Simulation summary

Formula  Space group  Functional  Remark  Result
triclinic BeZn₃Cd₂S₄Se₂  P1, #1  PET-OMAD-S (machine-learned potential)  -  volume of the unit cell (12 atoms) 249.6 Å³
CoAgCu2  I4/mmm  SevenNet-0 (machine-learned potential)  not the ground state; doubtful: it relaxed to a cell whose proportions differ from the given one's by over 8%  volume of the unit cell (Z = 2) 107.6 Å³
monoclinic Ru₆Al₂GaB₆ (ruthenium aluminum gallium boride)  C2/m, #12  SevenNet-0 (machine-learned potential)  doubtful: it relaxed to a cell whose proportions differ from the given one's by over 8%  volume of the unit cell (Z = 2) 318.9 Å³; volume per atom 10.63 Å³
hexagonal NdRu₃Si₂ (neodymium ruthenium silicide)  P6/mmm, #191  DFT (r2SCAN)  -  volume of the unit cell (6 atoms) 98.22 Å³